Q: What does hybrid DFT (HSE06) give for Ge$_{17}$Se$_{3}$ (Pmma, no. 51)?
A: The net magnetic moment is 0.00 μB/formula unit.

Q: What does r2SCAN+U give for Ca24Co5ScO36 (P-3) (remark: the magnetic order is undecided)?
A: The total magnetic moment per formula unit is 6.00 Bohr magnetons.

Task: estimate the DFT (r2SCAN) result for CsZnAlAs2 (I-4m2).
Answer: magnetic moment 0.00 μB/formula unit

Q: What does DFT (r2SCAN) give for TiMn$_{2}$Ni$_{4}$Al (P4/mmm, no. 123)?
A: The magnetic moment is 9.4 μB/formula unit.

Q: What does DFT (r2SCAN) give for perovskite LaInO$_{3}$?
A: The magnetic moment is 0.00 μB per formula unit.

Task: estimate the LDA (VWN) result for FePt$_{4}$Ni$_{4}$ (I4/mmm, no. 139).
Answer: total magnetic moment per formula unit 6.41 μB

Q: What does HSE06+D3(BJ) give for HfZrV2Se8 (C2/m) (remark: another spin order may be lower)?
A: The net magnetic moment is 2.44 μB per formula unit.

Task: estimate the WC result for Fe5Sn (P-3m1).
Answer: net magnetic moment 10.97 μB per formula unit

Q: What does hybrid DFT (HSE06) give for NaCaLuF$_{6}$ (P3, no. 143)?
A: The net magnetic moment is 0.00 μB per formula unit.

Task: estimate the r2SCAN+rVV10 result for KLuZnTe$_{3}$ (Cmcm, no. 63).
Answer: total magnetic moment 0.00 μB per formula unit

Q: What does DFT (r2SCAN) give for ScVP (Pnma)?
A: The net moment per formula unit is 0.00 μB.

Q: What does DFT (r2SCAN) give for Cs$_{2}$Be$_{2}$O$_{3}$ (P6/mmm, no. 191)?
A: The net moment per formula unit is 0.00 μB.

Q: What does hybrid DFT (HSE06) give for monoclinic wolframite-type CuWO$_{4}$ (P2/c, no. 13) (remark: not the ground state)?
A: The total magnetic moment is 1.00 μB/formula unit.

Q: What does DFT (PBEsol) give for RhCoAu2 (C2/m) (remark: another spin order may be lower)?
A: The net magnetic moment is 2.48 μB per formula unit.

Q: What does DFT (r2SCAN) give for Hg$_{3}$Te$_{2}$ (P2$_{1}$, no. 4)?
A: The magnetic moment per formula unit is 0.00 μB.

Q: What does DFT (LDA) give for CrBr$_{2}$ (Cmc2$_{1}$, no. 36) (remark: not the ground state)?
A: The total magnetic moment is 4.00 μB/formula unit.

Task: estimate the DFT (r2SCAN) result for YCo$_{5}$Ga$_{7}$ (Imm2, no. 44).
Answer: total magnetic moment 6.45 μB/formula unit

Task: estimate the DFT (PBEsol) result for La$_{2}$CuN$_{3}$ (Immm, no. 71).
Answer: total magnetic moment 0.25 μB per formula unit

Q: What does DFT (r2SCAN) give for HoAgPb (P6$_{3}$mc, no. 186) (remark: 4f moments left out)?
A: The total spin moment is 0.00 μB per formula unit.

Task: estimate the DFT (PBE) result for Sr2Co4AsSb3 (Amm2) (remark: another spin order may be lower).
Answer: net moment per formula unit 3.24 μB

Task: estimate the PBEsol+SOC result for MgVSe2 (C2/m).
Answer: magnetic moment 0.00 μB per formula unit

Task: estimate the hybrid DFT (HSE06) result for MgCdSeS (Pca2$_{1}$, no. 29).
Answer: magnetic moment 0.00 μB per formula unit

Task: estimate the BLYP result for BiMn$_{2}$O$_{5}$ (Pbam, no. 55) (remark: in its own antiferromagnetic order).
Answer: magnetic moment per formula unit 0.00 μB

Task: estimate the r2SCAN+U result for monoclinic Gd$_{2}$MoO$_{6}$ (remark: the magnetic order is undecided).
Answer: magnetic moment 0.00 μB per formula unit